Calculated properties

Calculations on HfTaN2 [P-6m2] with PET-OMat-S (machine-learned potential) yield a unit cell volume (4 atoms) of 44.55 Å³ and a volume per atom of 11.14 Å³.
Calculations on NbS2 (niobium sulfide) [R-3m, #166] with DFT (LDA) yield a unit cell volume (hexagonal axes) of 166.9 Å³, a number of formula units Z of 3 and a volume per atom of 18.55 Å³.
Calculations on Li2Ca3LaNi2N4 [P-4, #81] with DFT-r2SCAN yield a unit-cell volume (12 atoms) of 186.1 Å³.
Calculations on Zr6Cr3NiIr2 intermetallic [Cmmm, #65] with DFT-PBEsol yield a unit cell volume of 398.9 Å³ and a number of formula units Z of 2.
Calculations on AgCuF3 (silver copper fluoride) [C2/c, #15] with r2SCAN+U yield a cell volume of 248.0 Å³, a number of formula units Z of 4 and a volume per atom of 12.40 Å³.
Calculations on Ag2CdSiS4 [Pmn21, #31] with PBEsol+D3(BJ) yield a unit cell volume (Z = 2) of 331.7 Å³.
With DFT-PBEsol, we obtain for La2LuAlO6 (lanthanum lutetium aluminum oxide) [P4/mmm, #123] a unit cell volume of 128.3 Å³ and a number of formula units Z of 1.
Calculations on In2AlP2Sb [P-3m1] with DFT-PBEsol yield a unit cell volume of 126.6 Å³ and a number of atoms in the cell of 6.